First-principles data

At the DFT-LDA level, CaCdSSe [Pmm2] shows a unit-cell volume (4 atoms) of 112.5 Å³. According to SevenNet-0 (machine-learned potential), LuScPCl [R3m] has a unit-cell volume (hexagonal axes) of 237.2 Å³, a number of formula units Z of 3 and a volume per atom of 19.77 Å³. At the DFT (PBEsol) level, rocksalt yttrium antimonide [Fm-3m] shows a unit-cell volume of 228.9 Å³ and a number of atoms in the cell of 8. At the DFT (r2SCAN) level, delta′-niobium nitride shows a unit-cell volume of 43.64 Å³, a number of atoms in the cell of 4 and a volume per atom of 10.91 Å³.